Computed values

| compound | space group | method | result |
|---|---|---|---|
| Ga2MoO6 | P2/c | r2SCAN+rVV10 | calculated electronic band gap 2.7 eV |
| CsNiPaTe3 | P21/m | r2SCAN+rVV10 | Ni–Te nearest-neighbor distance 2.52 Å; Pa–Te nearest-neighbor distance 2.93 Å; Cs–Te nearest-neighbor distance 3.75 Å |